MACE-MPA-0 (machine-learned potential) gives TiW (Pm-3m) a cell volume V (2 atoms) of 31.76 Å³. r²SCAN gives orthorhombic ordered Hf₀.₅Zr₁.₅C (Imm2) a cell volume (24 atoms) of 413.0 Å³. r²SCAN predicts that orthorhombic Sr₅Ge₂Te₂ (Cmce) has a cell volume V of 1194 Å³ and a number of formula units Z of 4. r²SCAN predicts that In6GaAsP2Sb4 (Cm) has a unit cell volume (Z = 2) of 849.6 Å³. PBEsol predicts that rhombohedral GaBPAs (R3m) has a conventional cell volume (hexagonal axes, Z = 3) of 201.0 Å³. PET-OMat-S (machine-learned potential) predicts that monoclinic Cu₃CsS₂ (C2/m) has a unit cell volume (24 atoms) of 476.3 Å³. r²SCAN gives hexagonal Pb₃Zr₆C₂O (P6₃/mcm) a unit-cell volume of 440.9 Å³ and a number of atoms in the cell of 24. PET-OMAD-S (machine-learned potential) predicts that orthorhombic indium orthotantalate (InTaO₄) (Cmcm) has a unit cell volume of 355.2 Å³, a number of atoms in the cell of 24 and a volume per atom of 14.80 Å³. r²SCAN gives hexagonal VNb₂B₆ (P6/mmm) a unit cell volume of 78.66 Å³ and a number of formula units Z of 1. PET-OMat-S (machine-learned potential) gives tetragonal PbSnS₂ (P4/mmm) a volume of the unit cell (Z = 1) of 104.3 Å³. r²SCAN predicts that rhombohedral GaLaTe₂ (R3̄m) has a cell volume V (hexagonal axes, Z = 3) of 417.1 Å³. SevenNet-l3i5 (machine-learned potential) predicts that cubic LaMg₂ (Fd3̄m) has a unit-cell volume (24 atoms) of 673.7 Å³. r²SCAN gives Ti6NbVCN7 (R3m) a conventional cell volume (hexagonal axes, 48 atoms) of 461.8 Å³ and a volume per atom of 9.620 Å³. r2SCAN+rVV10 gives Si2C8PO4(PO4) (P3) a volume of the unit cell of 277.6 Å³ and a number of formula units Z of 1. r2SCAN+D4 gives triclinic C₁₈H₁₀Cl₂O₂S₂ (P1̄) a volume of the conventional unit cell of 376.9 Å³ and a number of atoms in the cell of 34. r2SCAN+rVV10 predicts that stannite ZnCu₂SiTe₄ has a unit-cell volume of 418.9 Å³, a number of formula units Z of 2 and a volume per atom of 26.18 Å³.